How well do first-principles methods describe MgTi2O5 (Cmcm)?

Thermal expansion at 300 K: calculated: a learned potential, quasi-harmonic to first order, on a structure that the potential relaxed and DFT didn't 6.6 10⁻⁶/K; PET-OMat, quasi-harmonic to first order, on a structure that the potential relaxed and DFT didn't, by a learned potential 9 10⁻⁶/K | measured: 8.22 10⁻⁶/K (298 to 773 K)
Heat capacity at 300 K: calculated: a learned potential, quasi-harmonic to first order, at constant pressure, without any electrons' part, on a structure that the potential relaxed and DFT didn't 146.4 J/(K mol MgTi2O5); PET-OMat, quasi-harmonic to first order, at constant pressure, on a structure that the potential relaxed and DFT didn't, by a learned potential 152.8 J/(K mol MgTi2O5) | measured: 147 J/(mol K) (heat capacity, 298.15 K); 146.86 J/(mol K) (heat capacity, 298 K, low-temperature calorimetry); 146.65 J/(mol K) (heat capacity, 298 K)